Calculated properties

Formula, Symmetry, System, Functional, Result
Ca4Sr2SeTe5, C2/m, uniaxial strain ε = +2% along [010], HSE, longest distance from Te to its first shell of neighbours 3.310 Å; mean transverse strain -0.513 %
Cs4Li3AgTi2Te8, C2, +1% biaxial strain in the (001) plane, r²SCAN, longest distance from Te to its first shell of neighbours 2.825 Å; strain normal to the (001) plane -0.814 %